Calculated properties

Ru$_{12}$Y$_2$Si$_7$ (P$\bar{6}$, no. 174) by r2SCAN meta-GGA => n(Y 4d) per atom summed over filled states 2.0, barycentre of the filled part of the Y 4d band referenced to the Fermi energy -2.51 eV, n(Ru 4d) per atom summed over filled states 7.4, barycentre of the filled part of the Ru 4d band referenced to the Fermi energy -2.56 eV, n(Si 3p) per atom summed over filled states 2.7, barycentre of the filled part of the Si 3p band referenced to the Fermi energy -3.90 eV
BeRh (Pm$\bar{3}$m, no. 221) by r2SCAN meta-GGA => ε$_2$^inter(3 eV) 9.7, ε$_2$^inter(5 eV) 6.9
Y2H2SeS3 (Pm) by HSE06+D3(BJ) => lowest optical-branch frequency at the BZ center (negative for an imaginary mode) 56.09 cm-1
Sr$_2$B$_5$O$_9$(OH)·H$_2$O (P1, no. 1), Be$_{B}$ center, 1a site at (0.35, 0.16, 0.42) by r²SCAN with HSE06 band edges (remark: further charges may be stable) => acceptor ionization energy (-1/0) 1.41 eV, (-1/0) level's depth below the conduction band minimum 5.55 eV
Ta4Mo3Rh (Pmmm) by r2SCAN meta-GGA => mean Ta Bader volume 15.0 Å^3, mean Mo Bader volume 17.5 Å^3, mean Rh Bader volume 19.0 Å^3
NbSe$_5$ (Cmcm, no. 63) by BEEF-vdW (remark: doubtful) => density of electronic states g(E) within roughly 0.4 eV on either side of the Fermi level 0.391 states/eV per atom
VBaAsO$_6$ (P312, no. 149), (11$\bar{2}$0) face, slab thickness = 5.0 Å by HISS => calculated minimum direct band gap 5.595 eV
Fe5SiB2 (I4/mcm), B 1s core level, reference: ZrB2, in space group 191 by r2SCAN meta-GGA => binding energy below the Fermi energy 187.83 eV, BE shift -0.07 eV, ΔBE (initial-state contribution) 0.35 eV, relaxation contribution to the binding energy shift -0.42 eV